Task: estimate the DFT (r2SCAN) result for cubic Al₂Ti₃O in P4₁32, no. 213.
Answer: bulk modulus 158 GPa

Q: What does r²SCAN with HSE06 band edges give for In vacancy in In2O3 in Pbcn (in the growth that favours it most) (remark: further charges may be stable)?
A: The defect formation energy with E_F halfway between the VBM and CBM is 5.22 eV.

Q: What does DFT (r2SCAN) give for Ta₂B on top of 4H-SiC(0001)?
A: The specific interface energy γ_i is 2.53 J/m².

Task: estimate the r²SCAN+rVV10 result for alpha-SnO.
Answer: interband threshold energy E_ib 2.26 eV, solar-weighted absorptance of an optically thick sample 73 %, luminous transmittance of a 10 nm thick film 68 %, spectral width of the indefinite-permittivity range 0.00 eV and mean ε2 over 800–2500 nm (interband only, no Drude term) 0.00

Q: What does DFT (r2SCAN) give for tetragonal ZnNi₆V in P4/mmm, no. 123?
A: The imaginary dielectric function ε_2 (interband only) at 3 eV is 14 and the imaginary dielectric function ε_2 (interband only) at 5 eV is 5.8.

Q: What does DFT (r2SCAN) give for KLi3Np2S6 in C2/m?
A: The energy above the convex hull is 75 meV/atom, the cohesive energy per atom is 4.34 eV per atom, the crystallographic density D_x is 4.23 g/cm³ and the spin-orbit-corrected formation energy per atom is -1.663 eV per atom.

Q: What does r²SCAN + spin-orbit coupling give for holes in Ti3TeO8 in P1 (remark: The holes are so heavy that they may hop rather than move in bands, which the calculation assumes)?
A: The thermopower at 600 K for a doping level of 1e+18 cm⁻³ is 766 μV K⁻¹, the thermopower at 600 K for a doping level of 1e+19 cm⁻³ is 568 μV K⁻¹, the thermopower at 600 K for a doping level of 1e+20 cm⁻³ is 369 μV K⁻¹ and the thermopower at 600 K for a doping level of 1e+21 cm⁻³ is 167 μV K⁻¹.

Task: estimate the HSE06 + spin-orbit coupling result for negative charge carriers (e⁻) in cubic TiZrBa₂O₆ in Fm3̄m, no. 225.
Answer: max. power factor/τ (T = 300 K) 23 ×10¹⁰ W/(m K² s), max. power factor/τ (T = 600 K) 64 ×10¹⁰ W/(m K² s) and max. power factor/τ (T = 900 K) 100 ×10¹⁰ W/(m K² s)

Q: What does hybrid DFT (HSE06) give for a (101) slab of tetragonal Ga₄La₉ in I4/m, no. 87 (4.7 Å thick film)?
A: The density of states within about 0.2 eV of the Fermi energy is 1.213 states/eV per atom.

Task: estimate the r²SCAN+U+rVV10 result for alpha-MoCl₃ in C2/m, no. 12.
Answer: T_N 46 K, magnetic ordering temperature in the mean-field approximation 105 K and θ_CW -103 K

Task: estimate the r²SCAN+rVV10 result for PbS in P63/m.
Answer: energy above the convex hull 131 meV/atom, cohesive energy per atom 3.63 eV per atom, crystallographic density D_x 6.77 g/cm³ and spin-orbit-corrected formation energy per atom -0.437 eV per atom
Experimentally, PbS (Fm-3m) has a cohesive energy of 137 kcal/mol and a formation enthalpy of -100.4 kJ/mol, or -0.5203 eV/atom (298 K). Experimentally, PbS (galena, Fm-3m) has a density of 7.58 g/cm³.

Task: estimate the r²SCAN + spin-orbit coupling result for orthorhombic HfPbS₃ in Pnma, no. 62.
Answer: Seebeck coefficient S (undoped, DOS scattering, 900 K) -255 μV K⁻¹

Task: estimate the DFT (r2SCAN) result for K8Na3GaAl4F24 in Pm-3m.
Answer: bulk modulus 52 GPa

Task: estimate the DFT (r2SCAN) result for Nb2Pt9Cu in P4/mmm.
Answer: electric field gradient V_zz at Nb 0.23 ×10²¹ V/m², EFG asymmetry parameter η at the Nb site 0.00, size of the Nb NMR quadrupolar coupling C_Q 1.76 MHz, highest Nb NQR frequency 0.294 MHz, electric field gradient V_zz at Cu 2.42 ×10²¹ V/m² and EFG asymmetry parameter η at the Cu site 0.00

Q: What does DFT (r2SCAN) give for tetragonal HfAuF₆ in I4/mmm, no. 139?
A: The calculated smallest direct band-gap energy E_g,dir is 0.78 eV and the calculated band gap with SOC is 0.40 eV.

Q: What does DFT (r2SCAN) give for tetragonal Ag₃SbS₄ in I4̄2m, no. 121?
A: The energy above the convex hull is 14 meV/atom, the cohesive energy per atom is 3.05 eV per atom, the crystallographic density D_x is 4.91 g/cm³ and the spin-orbit-corrected formation energy per atom is -0.173 eV per atom.